According to r2SCAN+rVV10, the Pd(111)/Y2SiO5(001) (X2 oxyorthosilicate type) interface has a spacing of 2.16 Å.

At the r2SCAN+rVV10 level, Bi(0001) on VN(001) (rock salt structure) shows a spacing of 2.82 Å.

At the r2SCAN+rVV10 level, the TiAl(101)/AlF3(10−10) (rhombohedral trifluoride type) interface shows a spacing of 1.77 Å.

At the r2SCAN+rVV10 level, Ag(001) on CaF2(111) (fluorite structure) shows a spacing of 2.65 Å.

At the r2SCAN+rVV10 level, the W(110)/Al2O3(0001) (corundum structure) interface shows a spacing of 2.25 Å.

According to r2SCAN+rVV10, the Cu3Au(111)/SiO2(001) (α-cristobalite structure) interface has a spacing of 1.59 Å.

At the r2SCAN+rVV10 level, the Rh(001)/AlF3(01−12) (rhombohedral trifluoride type) interface shows a spacing of 1.96 Å.

At the r2SCAN+rVV10 level, the Pt3Sn(111)/Zr-terminated SrZrO3(010) (orthorhombic perovskite type) interface shows a spacing of 2.27 Å.